montroseite VO(OH) / r2SCAN+U / V/N: 9 A^3/atom
Ag5Cu3(PO4)4 (C2/c) / r2SCAN / V/N: 12 A^3/atom
L12 Pd3Au / r2SCAN / V/N: 16 A^3/atom
Sr6ZrO8 (Fm-3m), at 2 GPa / r2SCAN / V/N: 17 A^3/atom
TiSn15O32 (Fmmm) / B3LYP / V/N: 12 A^3/atom
TiPtCuAu (I-4m2) / PBEsol / V/N: 15 A^3/atom
ordered Cs0.5Na0.5InI4 (P-3) / r2SCAN+rVV10 / V/N: 43 A^3/atom
K3EuSb2O6 (P-3m1) / r2SCAN / V/N: 19 A^3/atom